First-principles data

According to DD-RSH-CAM, ordered MgSe0.5S0.5 in P-4m2 has a calculated band gap by DD-RSH-CAM of 4.79 eV.